First-principles data

r2SCAN gives Nb5GaSb2 in I4/mcm a density of 8.84 g/cm3, an E$_{compound}$ − E$_{competing}$ phases of 9 meV/atom, a cohesive energy (E$_{coh}$) of 5.40 eV per atom and a density of states at the Fermi level of 0.45 per eV per atom.

r2SCAN gives Bi$_{15}$Mg$_{32}$SbO$_{72}$ in P3, trigonal a density of 6.28 g/cm3, an E$_{compound}$ − E$_{competing}$ phases of 1 meV/atom and a cohesive energy (E$_{coh}$) of 4.52 eV per atom.

r2SCAN predicts that MnRuRhSb in F-43m has a density of 10.4 g/cm3.

r2SCAN predicts that K$_{3}$LiGeO$_{4}$ in P2$_{1}$/c, monoclinic has a density of 3.02 g/cm3, an E$_{compound}$ − E$_{competing}$ phases of -9 meV/atom and a cohesive energy (E$_{coh}$) of 4.07 eV per atom.

r2SCAN gives Ni$_{15}$O$_{16}$ in C2/m, monoclinic a density of 6.64 g/cm3, an E$_{compound}$ − E$_{competing}$ phases of 29 meV/atom, a cohesive energy (E$_{coh}$) of 4.85 eV per atom and a density of states at the Fermi level of 0.09 per eV per atom.

B3LYP gives Ca8Ti7SiO24 in P-1 a density of 4.00 g/cm3 and an E$_{compound}$ − E$_{competing}$ phases of 50 meV/atom.

r2SCAN predicts that Cs$_{5}$KAsI$_{3}$ in P2$_{1}$/c, monoclinic has a density of 3.57 g/cm3, an E$_{compound}$ − E$_{competing}$ phases of 19 meV/atom and a cohesive energy (E$_{coh}$) of 2.32 eV per atom.

r2SCAN predicts that BaBeNH$_{3}$ in Pnma, orthorhombic has a density of 3.70 g/cm3 and a cohesive energy (E$_{coh}$) of 3.60 eV per atom.